Computed values

* monoclinic aluminum yttrium oxide AlYO3 [C2/m, #12]: hybrid DFT (HSE06) unit-cell volume (20 atoms) 248.1 Å³, volume per atom 12.40 Å³
* rock salt LaSb: DFT (PBE) unit-cell volume 280.6 Å³, number of atoms in the cell 8
* TiTaO4 [P2/c]: SevenNet-0 (machine-learned potential) volume of the conventional unit cell (12 atoms) 137.0 Å³
* cubic cobalt platinum silicide CoPt3Si8 [Pm-3m, #221]: DFT (r2SCAN) volume of the conventional unit cell 180.2 Å³, number of atoms in the cell 12, volume per atom 15.02 Å³
* orthorhombic cadmium oxide CdO2 [Pnnm, #58]: DFT-LDA unit cell volume 72.60 Å³, number of formula units Z 2, volume per atom 12.10 Å³
* monoclinic MnCo2Ni8 intermetallic [C2/m, #12]: MEAM (force field) cell volume 244.3 Å³, number of atoms in the cell 22, volume per atom 11.10 Å³
* MgZn7S4Se4 [P3m1]: PET-OMat-S (machine-learned potential) unit cell volume 356.4 Å³, number of formula units Z 1
* NaHTe [C2]: DFT (PBEsol) volume of the conventional unit cell (Z = 4) 366.6 Å³, volume per atom 30.55 Å³
* orthorhombic potassium magnesium telluride K2MgTe2 [Ibam, #72]: DFT (r2SCAN) unit cell volume (Z = 4) 757.0 Å³, volume per atom 37.85 Å³
* orthorhombic sodium barium osmium oxide Na2BaOsO5 [Immm, #71]: DFT (r2SCAN) volume of the conventional unit cell (Z = 2) 248.0 Å³, volume per atom 13.78 Å³
* ZrNbTc2 [Fm-3m]: DFT (r2SCAN) unit cell volume (Z = 4) 267.7 Å³, volume per atom 16.73 Å³
* orthorhombic LiMgAl4V6O16 [C2221, #20]: DFT (r2SCAN) unit cell volume 1100 Å³, number of atoms in the cell 112, volume per atom 9.820 Å³